Simulation summary

Crystal  Symmetry  System  Theory  Remark  Result
Ti2VSi2  P4/mbm  +1% uniaxial strain along [110], other dimensions held  HSE06  -  lowest q = 0 optical phonon frequency ν_opt (minus sign if imaginary) 139.9 cm^-1
monoclinic KAg₂InF₆  No. 14  -  r²SCAN  -  me* along b 0.50 mₑ; electron effective mass at 3° from the normal to the bc plane 0.52 mₑ; electron effective mass me* at 3° from c 0.54 mₑ
tetragonal CaFeRhC₂  No. 119  -  r2SCAN + SOC  -  Fe orbital moment for magnetization along the b axis 0.052 μ_B
orthorhombic MgZrZn₁₀  No. 47  -  r²SCAN  -  mean Bader atomic volume of magnesium 7.5 Å^3; mean Bader atomic volume of zirconium 16.8 Å^3; mean Bader atomic volume of zinc 16.3 Å^3
c-Si  -  Ge–Li defect pair (Ge_Si–Liᵢ)  HSE06  -  pair binding energy (Fermi energy at the valence band edge, positive if bound) 0.02 eV; pair binding energy (Fermi energy at mid-gap, positive if bound) 0.02 eV; pair binding energy (Fermi energy at the conduction band edge, positive if bound) 0.02 eV; pair binding energy (neutral pair from neutral constituents, positive if bound) 0.02 eV
WC-type NbN  -  -1% (101̄0) biaxial strain  mBEEF  -  density of states within about 0.2 eV of the Fermi energy 0.102 states/eV per atom; energy relative to the unstrained structure 5.620 meV per atom; mean in-plane stress σ∥ (positive = tensile) -7.624 GPa
rhombohedral Ba₃Ir₂O₉  No. 167  at a temperature of 600 K  r²SCAN  -  upper cut-off frequency enclosing 50% of the integrated spectral thermal conductivity κ(ω) 42 cm^-1; upper cut-off frequency enclosing 90% of the integrated spectral thermal conductivity κ(ω) 155 cm^-1
CsRb2KS2  P-4m2  -  GGA-PBEsol  -  static dielectric constant κ 6.7
cubic MnZn₆  No. 225  -  r²SCAN  -  absorption cross section per unit volume of a small sphere in water from 400 to 700 nm 11 μm²/μm³; absorption cross section per unit volume of a small sphere in water from 700 to 1350 nm 3.1 μm²/μm³
orthorhombic La₂Se₂S  No. 36  -  r2SCAN+rVV10 and r2SCAN  -  strongest infrared line wavenumber 156 cm^-1; infrared intensity IIR of the strongest IR-active phonon 371 km/mol; total infrared absorption intensity 1980 km/mol; highest infrared-active longitudinal optical mode frequency 310 cm^-1
monoclinic Cs₃Bi₃Te₂SSe₃  No. 8  -  HISS  -  me* 0.22 mₑ
trigonal Hf₂SnS₅Te  No. 156  +4.5% (0001) biaxial strain  r²SCAN  doubtful: the average over energy may be far from the value at the Fermi level itself, and can even change the other way  density of states within about 0.2 eV of the Fermi energy 0.059 states/eV per atom
rhombohedral Hf₃TiVN₅  No. 160  neutral vanadium-on-Ti antisite, supercell of 40 atoms  GGA-PBEsol  doubtful: the cells may differ in a second way, such as a distortion that only some of them made, so their differences needn't come from the stated change  density of states within about 0.4 eV of the Fermi energy 0.400 states/eV per atom
cubic NbCoIrAl  No. 216  -  r²SCAN  -  DOS at EF 0.050 per eV per atom
orthorhombic FeBr₂F₂  No. 65  -  r2SCAN+U+rVV10  -  total magnetic moment per atom 0.00 Bohr magnetons per atom
tetragonal Mg₂Pt  No. 140  -  r²SCAN  -  plasma energy ħω_p 4.4 eV; r.m.s. band velocity at the Fermi level 0.73 ×10⁶ m/s; total DOS at the Fermi level (both spins) 0.27 per eV per atom; dimensionless electron–phonon coupling (EPC) strength λ 0.20; transport electron-phonon coupling constant 0.19; phonon energy at which the cumulative transport electron-phonon coupling reaches half its total 18 meV
Mo(110) on SrO-ended SrTiO3(001) (cubic perovskite structure)  -  -  r2SCAN+rVV10  this method failed a lab check: a work of adhesion's change between two substrates  work of separation 1.04 J m-2; work of adhesion (limited to the metal's work of cohesion) 1.04 J m-2; wetting angle θ 134 degrees
monoclinic ScGaTa₂O₈  No. 8  -  HSE06+BSE  -  electron–hole binding energy of the lowest direct excitonic state 1.177 eV; excitation energy of the lowest-lying bright excitonic state 5.005 eV; index of refraction at 589 nm (excitons included) 2.051
triclinic ZnVSiO₅  No. 2  -  r2SCAN+U  -  O 2p orbital occupancy per atom 5.1; occupied O 2p band centre relative to the VBM -3.87 eV
rhombohedral Ni₂CoPdTe₆  No. 146  -  r²SCAN  -  total magnetic moment per atom 0.00 Bohr magnetons per atom
GdNiP  P63/mmc  -  r²SCAN  metallic, and in good metals electrons carry most of the heat  bulk/shear modulus ratio 1.96; longitudinal sound velocity vL 5.21 km/s; vt 2.87 km/s; mean sound speed 3.20 km/s; ΘD 369 K; κ_min 0.91 W/mK
rhombohedral Er₂BiTe  No. 166  -  GGA-PBEsol  -  total magnetic moment per atom 1.25 Bohr magnetons per atom
trigonal SbSeBr  No. 156  P3m1 chemical order, 25% hetero-pairs  HSE06+D3(BJ)  doubtful: it includes the strain energy of another functional's geometry  formation energy -0.33 eV/atom
cubic Cs₂LiRhF₆  No. 225  -  SG4  -  elastic tensor component C11 38.93 GPa; elastic tensor component C12 39.44 GPa; elastic tensor component C44 29.58 GPa
Ni3AgN  Pm-3m  -3% biaxial strain in the (001) plane  TM  -  total magnetic moment per atom 0.12 Bohr magnetons per atom
orthorhombic PtZn₂  No. 62  -  r²SCAN  -  plasma frequency 6.15 eV; rms Fermi velocity ⟨v_F²⟩^(1/2) 9.67 ×10⁵ m/s; ρλ 13.0 ×10⁻¹⁶ Ω m²; plasma frequency along the direction where it is lowest 4.43 eV; Drude plasma energy (maximum over directions) 7.96 eV; ρλ product along the best axis 8.29 ×10⁻¹⁶ Ω m²
YPdZn  Pnma  (100) surface, ending in Y over Zn  r²SCAN  -  E_vac − EF 2.94 eV
orthorhombic RuC₄O₄  No. 72  vacant C site (Va_C), Wyckoff position 8j (0.26, 0.94, 0)  r2SCAN+rVV10 with HSE06 band edges  -  zero-phonon energy for electron capture at a centre of charge 0 1.94 eV; Franck-Condon shift dFC for capture of an electron by a center of charge 0 1.31 eV
orthorhombic TlCoO₂  No. 36  -  r²SCAN  -  V/N 18.2 Å³ per atom
Sr7Al13  P-3m1  -  r²SCAN  -  maximum ρλ over the transport axes 54.2 ×10⁻¹⁶ Ω m²
berthierite (FeSb₂S₄)  -  (102) surface plane, Sb termination above S  r²SCAN  -  surface formation energy 0.23 J m-2
CaSn(AsO4)2  C2/m  -  r²SCAN  -  shortest As–O bond length 1.64 angstrom; shortest Sn–O bond length 2.01 angstrom; shortest Ca–O bond length 2.33 angstrom